{"formula": "CaInF5", "sg": "C2/c", "xc": "r2SCAN", "elastic constant (C44) [GPa]": 24.7, "elastic constant (C55) [GPa]": 54.4, "elastic constant (C66) [GPa]": 11.6, "elastic constant (C15) [GPa]": 56.9, "elastic constant (C25) [GPa]": -19.8, "elastic constant (C35) [GPa]": -18.1}
{"formula": "Pd3Cu", "sg": "Pm-3m", "xc": "r2SCAN", "elastic constant (C11) [GPa]": 222, "elastic constant (C12) [GPa]": 159, "elastic constant (C44) [GPa]": 75.3}
{"formula": "C14H13N5OZn", "sg": "P-1", "xc": "r2SCAN+rVV10", "elastic constant (C44) [GPa]": 4.7, "elastic constant (C55) [GPa]": 5.2, "elastic constant (C66) [GPa]": 7.3, "elastic constant (C14) [GPa]": -0.1, "elastic constant (C15) [GPa]": 0.0, "elastic constant (C16) [GPa]": 2.5}
{"formula": "Ba3FeO5", "sg": "Pnma", "xc": "r2SCAN+U", "elastic constant (C44) [GPa]": 23.7, "elastic constant (C55) [GPa]": 26.8, "elastic constant (C66) [GPa]": 32.6}
{"formula": "inverse Heusler Mn2NiGa", "sg": "F-43m", "xc": "r2SCAN", "elastic constant (C11) [GPa]": 124, "elastic constant (C12) [GPa]": 120, "elastic constant (C44) [GPa]": 107}
{"formula": "MgIr3Al2", "sg": "P4/mmm", "xc": "r2SCAN", "elastic constant (C11) [GPa]": 389, "elastic constant (C12) [GPa]": 137, "elastic constant (C13) [GPa]": 130, "elastic constant (C33) [GPa]": 336, "elastic constant (C44) [GPa]": 133, "elastic constant (C66) [GPa]": 134}
{"formula": "MgV5O10", "sg": "P1", "xc": "r2SCAN+U", "elastic constant (C11) [GPa]": 174, "elastic constant (C12) [GPa]": 116, "elastic constant (C13) [GPa]": 120, "elastic constant (C22) [GPa]": 259, "elastic constant (C23) [GPa]": 111, "elastic constant (C33) [GPa]": 303}
{"formula": "SrPb2Br6·5H2O", "sg": "C2/c", "xc": "r2SCAN", "elastic constant (C46) [GPa]": -0.7}
{"formula": "CaIn2Si2O8", "sg": "P21/c", "xc": "r2SCAN", "elastic constant (C46) [GPa]": 11.6}
{"formula": "C3H9ClN4O7", "sg": "P-1", "xc": "r2SCAN+rVV10", "elastic constant (C45) [GPa]": 1.4, "elastic constant (C46) [GPa]": -1.0, "elastic constant (C56) [GPa]": -1.8}
{"formula": "V5W2Cr2", "sg": "P-1", "xc": "r2SCAN", "elastic constant (C45) [GPa]": -16.2, "elastic constant (C46) [GPa]": -15.0, "elastic constant (C56) [GPa]": -3.9}
{"formula": "Sc6PTe5", "sg": "C2/m", "xc": "r2SCAN", "elastic constant (C46) [GPa]": 7.8}
{"formula": "La2CuGaAl6", "sg": "P4mm", "xc": "r2SCAN", "elastic constant (C11) [GPa]": 139, "elastic constant (C12) [GPa]": 41.2, "elastic constant (C13) [GPa]": 57.2, "elastic constant (C33) [GPa]": 138, "elastic constant (C44) [GPa]": 62.0, "elastic constant (C66) [GPa]": 58.4}
{"formula": "Ag2Au2Zn3", "sg": "C2/m", "xc": "r2SCAN", "elastic constant (C46) [GPa]": -2.1}
{"formula": "CeCo2Si2", "sg": "I4/mmm", "xc": "r2SCAN", "elastic constant (C11) [GPa]": 219, "elastic constant (C12) [GPa]": 66.7, "elastic constant (C13) [GPa]": 101, "elastic constant (C33) [GPa]": 187, "elastic constant (C44) [GPa]": 98.4, "elastic constant (C66) [GPa]": 81.0}
{"formula": "cesium hexafluoronickelate(IV) (Cs2NiF6)", "sg": "Fm-3m", "xc": "r2SCAN+U", "elastic constant (C11) [GPa]": 29.3, "elastic constant (C12) [GPa]": 14.8, "elastic constant (C44) [GPa]": 7.8}